Simulation summary

tetragonal CuGa3As2Te2 (#115) by r2SCAN+rVV10 -> hole mass (in the ab plane) 0.31 m_e, hole mass (along c) 0.63 m_e
tetragonal PmNpO4 (#127) by r2SCAN -> hole mass (in the ab plane) 5.2 m_e, hole mass (along c) 2.7 m_e
johannsenite (CaMnSi2O6) by r2SCAN+U -> hole mass (along a) 3.2 m_e, hole mass (along b) 3.8 m_e
tetragonal Sr2Cu2TeSF2 (#99) by r2SCAN -> hole mass (in the ab plane) 0.55 m_e
monoclinic K3Na3FeCl8 (#12) by r2SCAN+U+rVV10 -> hole mass (at 24° from [101]) 47 m_e
rhombohedral RbHoSe2 (#166) by r2SCAN+rVV10 -> hole mass (in the ab plane) 0.49 m_e, hole mass (along c) 3.5 m_e
monoclinic CoPO4·H2O (#15) by r2SCAN+U -> hole mass (at 14° from c) 2.0 m_e, hole mass (along b) 2.1 m_e, hole mass (at 14° from the normal to the bc plane) 10 m_e
monoclinic In2P2O7 (#14) by r2SCAN -> hole mass (along b) 4.3 m_e, hole mass (at 3° from [10−1]) 5.4 m_e, hole mass (at 4° from [101]) 8.9 m_e
triclinic V4OF11 (#2) by r2SCAN+U -> hole mass (at 20° from b) 6.2 m_e, hole mass (at 13° from [1−10]) 6.7 m_e
orthorhombic Rb2AgInAs2 (#72) by r2SCAN+rVV10 -> hole mass (along a) 0.43 m_e, hole mass (along c) 0.52 m_e, hole mass (along b) 12 m_e
NbVO4 (I41md) by r2SCAN+U -> hole mass (in the ab plane) 4.2 m_e, hole mass (along c) 11 m_e
orthorhombic BaYScO4 (#62) by r2SCAN -> hole mass (along b) 0.80 m_e, hole mass (along a) 23 m_e, hole mass (along c) 39 m_e
monoclinic Ca3MnFe2O8 (#4) by r2SCAN+U -> hole mass (along b) 0.81 m_e, hole mass (along a) 1.3 m_e
rhombohedral Ag2PtBr6 (#148) by r2SCAN+rVV10 -> hole mass (in the ab plane) 2.1 m_e, hole mass (along c) 5.3 m_e
orthorhombic Li2Co(PO4)F (#62) by r2SCAN+U -> hole mass (along b) 3.0 m_e, hole mass (along a) 4.4 m_e, hole mass (along c) 7.4 m_e
orthorhombic C4H11ClSi (#33) by r2SCAN+rVV10 -> hole mass (along a) 7.6 m_e, hole mass (along c) 13 m_e, hole mass (along b) 20 m_e